Simulation summary

| crystal | symmetry | system | method | remark | energy required to interchange two atoms on nearby lattice sites [eV] |
|---|---|---|---|---|---|
| Sr₃Sc₂O₆ | I4/mmm, #139 | Sc–Sr antisite pair, charge: 0 | DFT (r2SCAN) | - | 2.34 |
| Ca2CdP2 | Cmc21 | Ca and Cd on each other's sites, charge: 0 | DFT (r2SCAN) | - | 1.85 |
| MAX-phase V₂GaC | - | Ga–V antisite pair, charge: 0 | DFT (r2SCAN) | - | 3.41 |
| hexagonal MoSi₂ | - | Mo–Si antisite pair, charge: 0 | DFT (r2SCAN) | - | 5.27 |
| Hf₆Pd₇Al₁₆ | Fm-3m, #225 | Al–Pd antisite pair, charge: 0 | DFT (r2SCAN) | - | 1.13 |
| Ru₂Al₃ | I4/mmm, #139 | Al–Ru antisite pair, charge: 0 | DFT (r2SCAN) | - | 2.51 |
| YCuSb₂ | P4/nmm, #129 | Cu–Sb antisite pair, charge: 0 | DFT (r2SCAN) | - | 3.08 |
| 1T-HfSe₂ | P-3m1, #164 | Hf–Se antisite pair, charge: 0 | r2SCAN+rVV10 | ends as another defect, in which an exchanged atom lies far from the site that it was given | 9.02 |
| orthorhombic La₂CuO₄ | - | Cu–La antisite pair, charge: 0 | DFT (r2SCAN) | - | 3.70 |
| TiSi2-type TiGe₂ | - | Ge–Ti antisite pair, charge: 0 | DFT (r2SCAN) | - | 3.47 |
| CaNiGe₂ | Cmcm, #63 | Ge–Ni antisite pair, charge: 0 | DFT (r2SCAN) | - | 0.75 |
| bixbyite-type Fe₂O₃ | - | Fe–O antisite pair, charge: 0 | r2SCAN+U | ends as another defect, in which an exchanged atom lies far from the site that it was given | 8.84 |
| monoclinic V₂O₃ | - | O–V antisite pair, charge: 0 | r2SCAN+U | ends as another defect, in which an exchanged atom lies far from the site that it was given | 9.46 |
| B2 HfCo | - | Co–Hf antisite pair, charge: 0 | DFT (r2SCAN) | - | 3.63 |
| tetradymite-type Sb₂Te₂Se | - | Sb–Te antisite pair, charge: 0 | r2SCAN+rVV10 | - | 1.06 |
| Ti₃SnC | Cmcm, #63 | Sn–Ti antisite pair, charge: 0 | DFT (r2SCAN) | - | 4.03 |
| Zr₄C₂BiP | P-6m2, #187 | Bi–Zr antisite pair, charge: 0 | DFT (r2SCAN) | - | 4.72 |
| Zr₅Ga₂C₃ | R-3m, #166 | Ga–Zr antisite pair, charge: 0 | DFT (r2SCAN) | - | 4.66 |
| chalcopyrite AgAlSe2 | I-42d | Ag and Al on each other's sites, charge: 0 | DFT (r2SCAN) | - | 1.82 |
| Fe₃Co₄Al | P4/mmm, #123 | Al–Fe antisite pair, charge: 0 | DFT (r2SCAN) | - | -0.06 |
| Au₂Al | Pnma, #62 | Al–Au antisite pair, charge: 0 | DFT (r2SCAN) | - | 1.05 |
| In₆WO₁₂ | R-3, #148 | In–W antisite pair, charge: 0 | DFT (r2SCAN) | - | 1.62 |
| ordered Ga₀.₈₇₅Al₀.₁₂₅P | F-43m, #216 | Al–Ga antisite pair, charge: 0 | DFT (r2SCAN) | - | 0.00 |
| NiScAlO₄ | Imma, #74 | Ni–Sc antisite pair, charge: 0 | r2SCAN+U | - | 0.12 |